BeHg4S2Se4Zn [Cm] by PET-OMat-S (machine-learned potential) → E_f -0.37 eV/atom
O6Sc2W [P321], temp. 600 K by DFT-r2SCAN → median mean free path of heat-carrying phonons 26 nm, median vg (heat carriers) 3.0 km s⁻¹, τ_median of heat-conducting phonons 6.6 ps
AuBaGa3 [Cmcm] by DFT-r2SCAN → abs. cross section per particle volume (small sphere in water, 400–700 nm) 17 μm²/μm³, abs. cross section per particle volume (small sphere in water, 700–1350 nm) 5.4 μm²/μm³
Ca4PdIn [C2/c], (001) surface, 11.2 Å film by r²SCAN+SOC → mean density of states in a window of roughly ±0.2 eV centred on EF 0.559 states/eV per atom
Ca2In2O5 [I-42m] by HLE16 → me* 0.45 m_0
jacobsite (manganous ferrite), (110) facet by r²SCAN+U → E_surf 1.57 J m⁻²
Al4CuRh [P4/mcc] by PET-MAD-S 1.6 (machine-learned potential) → lowest zone-center optical phonon frequency (negative if imaginary) -70.52 cm^-1
Ge3Ni5Pt3Si5 [Cm] by DFT-PBEsol → computed bandgap 0.00 eV
triclinic In4Sn3O12 (001) covered by fcc palladium (111) by r²SCAN+rVV10 (remark: this method failed a lab check: work of separation) → W_sep 1.56 J m⁻²
Pd3Ta2 [Fmmm] by r²SCAN+SOC → atomic volume 15.9 Å3/atom
non-crystalline Al25Hf12.5O62.5 (at.%), Ca-on-Al substitution (Ca_{Al}), site average by DFT-HSE06 (remark: this method missed its lab check; a learned potential made the glass) → vertical charge transition level above the VBM, charge 0 to -1 2.76 eV, E_CBM − ε_vert(0→-1) 2.97 eV
Ni5Sc [P6/mmm] by DFT-r2SCAN → E_f -0.26 eV/atom
I6LaNa2Rb [R3] by DFT-PBEsol → εs 7.0
Cu2BeSiS4 [I-4], temperature: 300 by Boltzmann equation in r²SCAN → κl,avg (300 K, phonon BTE, r2SCAN) 7.98 W/mK, smallest principal value of the lattice thermal conductivity tensor at 300 K calculated with the r²SCAN functional 7.70 W/mK, ratio of maximum to minimum directional lattice thermal conductivity at 300 K from the Boltzmann transport equation with the r2SCAN functional 1.10, mean relative spectral width of the phonon modes at 300 K from Boltzmann transport theory at the r²SCAN level 1.97 %, ratio of coherence conductivity κc to total lattice thermal conductivity κL at 300 K (BTE with the r2SCAN functional) 1.66 %
HfS8Tl3U3 [R-3m] by r²SCAN+rVV10 → Fermi-level DOS including spin-orbit effects 0.21 per eV per atom
ScMgPt2Al [I-4m2] by DFT-PBEsol → lowest zone-center optical phonon frequency (negative if imaginary) 87.99 cm^-1
AlGe [Imm2] by DFT-r2SCAN → E_f 0.07 eV/atom
kesterite Ag2ZnGeS4 [I-4], S vacancy by r²SCAN with HSE06 band edges → ZPL position for electron capture by a center of charge +1 1.51 eV, lattice reorganization energy λ (e⁻ capture, initial q = +1) 0.52 eV, avg. phonon energy (e⁻ capture at q = +1) 30 meV, Huang–Rhys factor (lower bound) for electron capture in the +1 charge state 17.5, classical NMP barrier (e⁻ capture, initial charge state +1) 0.47 eV, emission peak energy for radiative electron capture in charge state +1 0.99 eV
As2HfSi2Ta [P4mm] by DFT-r2SCAN → ⟨q_Bader⟩(Hf) 1.62 e, ⟨q_Bader⟩(Ta) 1.30 e, ⟨q_Bader⟩(Si) -0.53 e, ⟨q_Bader⟩(As) -0.94 e
Cl6GeK2Pb [R3] by r²SCAN+rVV10 → in-plane (ab) hole effective mass 0.60 m_0, hole effective mass along the c axis 0.82 m_0
Cs2F6Li2Zn [R-3m] by r²SCAN shifted to the HSE06 gap → n⊥c (λ = 589 nm) 1.48, refractive index along the c axis at 589 nm 1.50
Sc2ZrZn6 [P6/mmm] by WC → computed bandgap 0.00 eV
MnNiSi [P63/mmc] by DFT-HSE06 → mean density of states in a window of roughly ±0.2 eV centred on EF 0.263 states/eV per atom, spin polarization near EF -33.29 %, maximum site-projected spin moment 3.812 μ_B
ErMnSi [Pnma] by DFT-r2SCAN → manganese electric field gradient (Vzz) 1.96 ×10²¹ V/m², electric field gradient asymmetry η at the manganese nucleus 0.78, size of the Mn NMR quadrupolar coupling CQ 15.6 MHz, highest NQR transition frequency for Mn 4.29 MHz, silicon electric field gradient (Vzz) 1.73 ×10²¹ V/m², electric field gradient asymmetry η at the silicon nucleus 0.41